Calculated properties

We ran LAK on Mo2CoPtAl8 (R3) (-4.5% biaxial strain in the (10-10) plane) and found that its DOS near E$_{F}$ (about ±0.4 eV) is 0.312 states/eV per atom.

We ran r2SCAN shifted to the HSE06 gap on K$_{3}$Sn(HF$_{2}$)F$_{6}$ (C2/c, #15) and found that its long-wavelength refractive index is 1.38, its electronic contribution to the dielectric constant is 1.91, its n at 589 nm is 1.39, its double refraction at long wavelengths is 0.017, its birefringence (λ = 589 nm) is 0.017 and its ν$_{d}$ is 100.

When cubic yttrium(III) oxide (Ia$\bar{3}$, #206) is calculated with r2SCAN, the density is 5.02 g/cm^3, the formation energy with respect to competing phases is -552 meV atom⁻¹ and the crystal binding energy relative to isolated atoms is 7.22 eV atom⁻¹. In experiments on it, the density is 5.03 g/cm³ (cubic, X-ray density) and the cohesive energy is 6.92 eV per atom.

When Y$_{2}$CrMnSi$_{2}$C (Cm, #8) is calculated with r2SCAN, the band center ε_3p − E$_{F}$ of occupied Si states is -3.03 eV, the per-atom electron population of the occupied C(2p) states is 3.3 and the band center ε_2p − E$_{F}$ of occupied C states is -3.04 eV.